Simulation summary

compound; symmetry; functional; result
SrFeGe; No. 129; r²SCAN; "ratio of bulk to shear moduli (K/G) 1.48; longitudinal wave velocity 4.20 km/s; speed of sound (transverse waves) 2.50 km/s; average elastic wave velocity vm 2.77 km/s; Debye temperature 291 K; minimum lattice thermal conductivity 0.64 W/(m·K)"
Nb2IrAl3; P63/mmc; LDA; enthalpy of formation -0.63 eV atom⁻¹